LaTiN2 (Pmmn)
functional: r²SCAN
bulk modulus B0: 170 GPa

orthorhombic Pd2Pt2Cu (Immm, no. 71)
functional: r²SCAN
volume-normalised absorption cross-section of a small spherical particle in water over 400–700 nm: 14 μm²/μm³
volume-normalised absorption cross-section of a small spherical particle in water over 700–1350 nm: 2.5 μm²/μm³

BaV2SiO8 (C2/m)
functional: r²SCAN
mh* (∥ b): 1.2 m_0
hole mass 6° off the a-axis: 4.2 m_0
hole effective mass at 6° from the c* axis: 26 m_0

trigonal NiPt2O6 (P-31m, no. 162), 300 K
functional: r2SCAN+U
remark: metallic, and in good metals electrons carry most of the heat; the lattice part leaves out scattering by electrons, so may be too high
lattice thermal conductivity (kL): 21 W m-1 K-1
phonon thermal conductivity of the isotopically pure crystal: 21 W m-1 K-1
lattice thermal conductivity at a grain size of 100 nm: 12 W m-1 K-1
thermal diffusivity due to phonons: 7.2 mm²/s
isochoric volumetric heat capacity: 2.86 MJ/(m³ K)
heat-capacity-weighted anharmonic linewidth-to-frequency ratio in percent: 0.64

monoclinic HgC4N2H14Br4 (P21/c, no. 14)
functional: r2SCAN+D4
heat of formation: -0.38 eV atom⁻¹

tetragonal Nb3As2 (P4/m, no. 83)
functional: r²SCAN
interband contribution to ε2 at 0.5 eV: 82
interband contribution to ε2 at 0.75 eV: 53
interband contribution to ε2 at 1 eV: 39
interband contribution to ε2 at 1.25 eV: 32
interband contribution to ε2 at 1.5 eV: 28
interband contribution to ε2 at 2 eV: 21

Li2PtH6 (Fm-3m), Cd on Li's site
functional: r2SCAN with HSE06 band edges
transition level ε(0/1+) measured from the VBM: 3.86 eV
donor ionization energy (0/1+): 0.03 eV

orthorhombic Sr2Mn2O4Se (Pnma, no. 62)
functional: r2SCAN shifted to the HSE06 gap
refractive index in the long-wavelength limit: 2.09
ε_inf: 4.38
n at 589 nm: 2.18
optical anisotropy Δn in the long-wavelength limit: 0.123
birefringence at 589 nm: 0.177
Abbe no.: 17

BaMg2In2 (P4/nmm)
functional: r²SCAN
n(Ba 5p) per atom summed over filled states: 6.0
occupied Ba 5p band centre relative to EF: -13.76 eV
n(In 5s) per atom summed over filled states: 1.6
occupied In 5s band centre relative to EF: -5.23 eV
n(In 5p) per atom summed over filled states: 3.2
occupied In 5p band centre relative to EF: -1.45 eV

orthorhombic C3H10Cd2N2Se2 (Cmc21, no. 36)
functional: r2SCAN+rVV10
elastic tensor component C11: 50.3 GPa
elastic tensor component C12: 21.3 GPa
elastic tensor component C13: 18.6 GPa
elastic tensor component C22: 33.6 GPa
elastic tensor component C23: 10.0 GPa
elastic tensor component C33: 41.9 GPa

BaAuInO4 (I4/mcm)
functional: r²SCAN
mean atomic volume: 18.3 Å^3/atom

monoclinic ordered CuBSe1.5S0.5 (C2, no. 5)
functional: Boltzmann equation in r2SCAN
Wigner coherence term as a fraction of the total lattice thermal conductivity at 300 K (r2SCAN, Boltzmann transport): 2.00 %
lattice thermal conductivity anisotropy κ_max/κ_min at 300 K (r2SCAN): 1.1
lowest directional κL at 300 K (r2SCAN): 6.75 W m-1 K-1
mode-averaged phonon linewidth normalized by frequency at 300 K with the r2SCAN meta-GGA: 1.7 %
lattice thermal conductivity (κxx + κyy + κzz)/3 at 300 K (r2SCAN, BTE): 7.03 W m-1 K-1

orthorhombic VMoSi (Pnma, no. 62)
functional: r²SCAN
electronic DOS in a window of about ±0.4 eV centered on the Fermi energy: 0.757 states/eV per atom

trigonal SrCuTeO6 (P312, no. 149), neutral interstitial oxygen, simulation box of 27 atoms
functional: PBEsol+DMFT
largest paramagnetic-state d-shell local moment at long times: 0.825 μ_B
maximum short-time (τ = 0) d-shell moment: 1.089 μ_B

chalcopyrite BeSiAs2
functional: r²SCAN
bulk modulus B0: 84 GPa

FeCo14Ga (Cmmm)
functional: r²SCAN
bulk modulus B0: 199 GPa

CdBr2 on MoSTe
functional: r2SCAN+rVV10
interlayer binding energy per unit area: 12.7 meV Å⁻²
interface spacing: 3.75 angstrom
interlayer dipole step: -0.0414 eV

Sr4AlTaO8 (Cmmm)
functional: r²SCAN
remark: without LO-TO splitting
highest Γ-point phonon frequency: 854 cm^-1

rhombohedral ordered Sn0.125Ge0.875Te (R3m, no. 160)
functional: r2SCAN+rVV10
elastic tensor component C11: 94.9 GPa
elastic tensor component C12: 18.7 GPa
elastic tensor component C13: 21.0 GPa
elastic tensor component C33: 38.2 GPa
elastic tensor component C44: 33.1 GPa
elastic tensor component C14: -20.1 GPa

cubic Mg6SnO8 (Fm-3m, no. 225)
functional: r²SCAN
energy separation between the two highest valence bands: 0.00 eV

two-layer pseudowollastonite (CaSiO3) (C2/c, no. 15)
functional: r²SCAN
Ca rms displacement from equilibrium along a, ⟨u_a²⟩^(1/2), at 298 K: 0.093 angstrom
root mean square displacement (RMSD) of Ca along the crystallographic b axis at 298 K: 0.099 angstrom
u_rms of Ca along c at 298 K: 0.085 angstrom
Si rms displacement from equilibrium along a, ⟨u_a²⟩^(1/2), at 298 K: 0.074 angstrom
root mean square displacement (RMSD) of Si along the crystallographic b axis at 298 K: 0.074 angstrom
u_rms of Si along c at 298 K: 0.068 angstrom

D024 TiPt3 (P63/mmc), Au substituting for Pt (site 1 of 2), 8.33% Au
functional: LDA
electronic DOS in a window of about ±0.4 eV centered on the Fermi energy: 0.654 states/eV per atom

orthorhombic C3H3Cu3I3N3 (Pnma, no. 62)
functional: r2SCAN+rVV10 shifted to the HSE06 gap
refractive index in the long-wavelength limit: 2.17
ε_inf: 4.73
n at 589 nm: 2.57
optical anisotropy Δn in the long-wavelength limit: 0.028
birefringence at 589 nm: 0.125
absorption threshold for vertical transitions at α = 1 μm⁻¹: 2.12 eV

potassium graphite (KC8)
functional: r²SCAN
lowest principal resistivity ρ_min at 300 K (phonon scattering only): 7.05 uOhm cm